Computed values

formula; space group; case; method; result
NaIn7Sb7; P-3m1; -; r2SCAN+rVV10, harmonic; "r2SCAN wavenumber of the lowest Γ-point optical phonon (negative when imaginary) 10 cm^-1; highest Γ-point phonon frequency without LO-TO splitting (r2SCAN) 186 cm^-1; r2SCAN minimum phonon frequency ω_min over cell-doubling modes (< 0 if imaginary) 5 cm^-1; frequency of the leading phonon instability in r²SCAN (negative, 0 if no mode is unstable) 0 cm^-1; highest phonon frequency calculated with r2SCAN 197 cm^-1; r²SCAN mean phonon frequency 116 cm^-1"
tetragonal Pb3Ge; No. 115; -; r2SCAN+rVV10, harmonic; "r2SCAN wavenumber of the lowest Γ-point optical phonon (negative when imaginary) -8 cm^-1; highest Γ-point phonon frequency without LO-TO splitting (r2SCAN) 173 cm^-1; r2SCAN minimum phonon frequency ω_min over cell-doubling modes (< 0 if imaginary) -14 cm^-1; frequency of the leading phonon instability in r²SCAN (negative, 0 if no mode is unstable) -14 cm^-1; highest phonon frequency calculated with r2SCAN 175 cm^-1"
RaAg2GeS4; I222; element: Ge; r2SCAN+rVV10, harmonic; "r2SCAN wavenumber of the lowest Γ-point optical phonon (negative when imaginary) 42 cm^-1; highest Γ-point phonon frequency without LO-TO splitting (r2SCAN) 387 cm^-1; r2SCAN minimum phonon frequency ω_min over cell-doubling modes (< 0 if imaginary) 31 cm^-1; frequency of the leading phonon instability in r²SCAN (negative, 0 if no mode is unstable) 0 cm^-1; highest phonon frequency calculated with r2SCAN 406 cm^-1; r²SCAN mean phonon frequency 170 cm^-1"